Calculated properties

1. Ag2CuSO3F4 (space group P1): r2SCAN ρ 4.76 g/cc, decomposition energy (negative if stable) 58 meV atom⁻¹, crystal binding energy relative to isolated atoms 3.58 eV/atom
2. ZnScGaZrN4 (space group P3m1): r2SCAN ρ 5.75 g/cc, decomposition energy (negative if stable) 5 meV atom⁻¹, crystal binding energy relative to isolated atoms 5.41 eV/atom
3. SiMgON glass (39.3 at.% Si, 3 at.% Mg, 10.4 at.% O and 47.4 at.% N): r2SCAN+rVV10 (remark: a learned potential made the glass) mass density 2.93 g/cc
4. FeRuP2 (space group P21/m): r2SCAN ρ 7.31 g/cc
5. CdSO4 (space group F-43m): r2SCAN ρ 2.42 g/cc, decomposition energy (negative if stable) 168 meV atom⁻¹, crystal binding energy relative to isolated atoms 3.93 eV/atom; vs measured: CdSO4 (orthorhombic, Pmn21): density 4.69 g/cm³ (298 K)
6. PtGeSi (space group P$\bar{6}$2m): PBEsol ρ 10.13 g/cc, mean nearest-neighbour distance 2.565 Å, a 6.391 Å, unit-cell parameter c 4.112 Å, mean Pt-site bond distance (CN = 12) 2.857 Å
7. Sc$_4$AlN$_2$Cl (space group P6$_3$/mmc): r2SCAN ρ 3.60 g/cc, decomposition energy (negative if stable) 154 meV atom⁻¹, crystal binding energy relative to isolated atoms 5.36 eV/atom, density of states at the Fermi energy 0.41 per eV per atom
8. CuPdS$_2$ (space group C2/m): r2SCAN ρ 5.52 g/cc, decomposition energy (negative if stable) 128 meV atom⁻¹, crystal binding energy relative to isolated atoms 3.73 eV/atom
9. Nd2BeO4 (space group Pna21): r2SCAN ρ 7.09 g/cc, decomposition energy (negative if stable) 21 meV atom⁻¹
10. Pd$_2$Ga (space group I4/mcm): PBEsol ρ 10.57 g/cc, mean nearest-neighbour distance 2.542 Å, a 5.809 Å, mean Ga-site bond distance (CN = 10) 2.560 Å
11. Ti$_4$Nb$_2$N$_7$ (space group P$\bar{3}$m1): r2SCAN ρ 6.14 g/cc, decomposition energy (negative if stable) 175 meV atom⁻¹, crystal binding energy relative to isolated atoms 6.50 eV/atom, density of states at the Fermi energy 0.34 per eV per atom
12. MgGa$_2$SiAs$_4$ (space group P222$_1$): r2SCAN+rVV10 ρ 4.46 g/cc, decomposition energy (negative if stable) 34 meV atom⁻¹, crystal binding energy relative to isolated atoms 3.51 eV/atom
13. KPd2Sb (space group Pnma): r2SCAN ρ 6.73 g/cc, decomposition energy (negative if stable) 77 meV atom⁻¹, crystal binding energy relative to isolated atoms 3.31 eV/atom, density of states at the Fermi energy 0.41 per eV per atom
14. LaSi (space group Cmcm), no spin: r2SCAN ρ 5.36 g/cc, crystal binding energy relative to isolated atoms 5.09 eV/atom, density of states at the Fermi energy 0.798 per eV per atom; vs measured: LaSi (Pnma): density 5.43 g/cm³ (X-ray)
15. ZrAu2 (space group I4/mmm): r2SCAN (remark: elastically unstable) ρ 14.3 g/cc
16. V$_3$Ga$_2$C$_2$ (space group P6$_3$/mmc): r2SCAN ρ 6.29 g/cc, decomposition energy (negative if stable) -10 meV atom⁻¹, crystal binding energy relative to isolated atoms 5.50 eV/atom, density of states at the Fermi energy 0.44 per eV per atom